Computed values

crystal  space group  case  functional  remark  Seebeck coefficient at 600 K and a carrier concentration of 1e+18 cm⁻³ [μV K⁻¹]  Seebeck coefficient at 600 K and a carrier concentration of 1e+19 cm⁻³ [μV K⁻¹]  Seebeck coefficient at 600 K and a carrier concentration of 1e+20 cm⁻³ [μV K⁻¹]  Seebeck coefficient at 600 K and a carrier concentration of 1e+21 cm⁻³ [μV K⁻¹]
tungsten(IV) telluride  R3m  p-type carriers  HSE06 with spin–orbit coupling  -  558  360  169  56
Ag<sub>3</sub>CrO<sub>4</sub>F  P-43m  electrons as charge carriers  HSE06 with spin–orbit coupling  -  -766  -568  -371  -186
ordered Ba<sub>0.5</sub>Sr<sub>0.5</sub>As  P-62m  electrons as charge carriers  HSE06 with spin–orbit coupling  -  -570  -376  -211  -74
Ca<sub>4</sub>MgAl<sub>2</sub>Si<sub>3</sub>O<sub>14</sub>  P1  p-type carriers  HSE06 with spin–orbit coupling  The holes are so heavy that they may hop rather than move in bands, which the calculation assumes  741  543  343  134